DFT results

r2SCAN shifted to the HSE06 gap run on LiCa3Si2N5 [C2/c] finished: static refractive index n(0) = 2.11, electronic dielectric constant = 4.46, real refractive index (589 nm) = 2.17, long-wavelength Δn = 0.065, optical birefringence at 589 nm = 0.078, Abbe value = 24
r2SCAN shifted to the HSE06 gap run on NdBi2O4Cl [P4/mmm, No. 123] finished: static refractive index n(0) = 2.23, electronic dielectric constant = 4.96, real refractive index (589 nm) = 2.32, long-wavelength Δn = 0.106, optical birefringence at 589 nm = 0.105, direct optical absorption onset E_onset at 1 μm⁻¹ = 2.89 eV
r2SCAN shifted to the HSE06 gap + SOC run on LiLaBiH [P4/nmm, No. 129] finished: static refractive index n(0) = 4.16, electronic dielectric constant = 17.3, real refractive index (589 nm) = 3.82, long-wavelength Δn = 0.088, optical birefringence at 589 nm = 0.508, direct optical absorption onset E_onset at 1 μm⁻¹ = 0.65 eV
r2SCAN+rVV10 shifted to the HSE06 gap run on C12H22CdCl2N4S2 [P-1, No. 2] finished: static refractive index n(0) = 1.72, electronic dielectric constant = 2.96, real refractive index (589 nm) = 1.75, long-wavelength Δn = 0.249, optical birefringence at 589 nm = 0.278, Abbe value = 34
r2SCAN+rVV10 shifted to the HSE06 gap run on C8H16Au2N8Pt [P-1, No. 2] finished: static refractive index n(0) = 1.89, electronic dielectric constant = 3.59, real refractive index (589 nm) = 2.02, long-wavelength Δn = 0.315, optical birefringence at 589 nm = 0.560, direct optical absorption onset E_onset at 1 μm⁻¹ = 2.76 eV
r2SCAN shifted to the HSE06 gap run on Sr2MnN3 [Cmce, No. 64] finished: static refractive index n(0) = 2.73, electronic dielectric constant = 7.46, real refractive index (589 nm) = 3.13, long-wavelength Δn = 0.118, optical birefringence at 589 nm = 0.824, direct optical absorption onset E_onset at 1 μm⁻¹ = 1.68 eV
r2SCAN shifted to the HSE06 gap run on Tl2TiW3O12 [R-3m, No. 166] finished: static refractive index n(0) = 2.33, electronic dielectric constant = 5.41, real refractive index (589 nm) = 2.44, long-wavelength Δn = 0.095, optical birefringence at 589 nm = 0.109, Abbe value = 16
r2SCAN+rVV10 shifted to the HSE06 gap run on RbSbS3 [P21, No. 4] finished: static refractive index n(0) = 2.34, electronic dielectric constant = 5.50, real refractive index (589 nm) = 2.56, long-wavelength Δn = 0.214, optical birefringence at 589 nm = 0.318, direct optical absorption onset E_onset at 1 μm⁻¹ = 2.68 eV
r2SCAN+rVV10 shifted to the HSE06 gap run on Al2Se2S [I41md, No. 109] finished: static refractive index n(0) = 2.15, electronic dielectric constant = 4.64, real refractive index (589 nm) = 2.23, long-wavelength Δn = 0.005, optical birefringence at 589 nm = 0.003, Abbe value = 20
r2SCAN+rVV10 shifted to the HSE06 gap run on Ag2InGaTe4 [I-4, No. 82] finished: static refractive index n(0) = 3.02, electronic dielectric constant = 9.12, real refractive index (589 nm) = 3.66, long-wavelength Δn = 0.002, optical birefringence at 589 nm = 0.001, direct optical absorption onset E_onset at 1 μm⁻¹ = 1.25 eV
r2SCAN+rVV10 shifted to the HSE06 gap run on C12H21NO2 [P-1, No. 2] finished: static refractive index n(0) = 1.63, electronic dielectric constant = 2.66, real refractive index (589 nm) = 1.65, long-wavelength Δn = 0.179, optical birefringence at 589 nm = 0.205, Abbe value = 41
r2SCAN shifted to the HSE06 gap run on Rb4ZnSi2O7 [P-1] finished: static refractive index n(0) = 1.58, electronic dielectric constant = 2.49, real refractive index (589 nm) = 1.59, long-wavelength Δn = 0.036, optical birefringence at 589 nm = 0.038, Abbe value = 54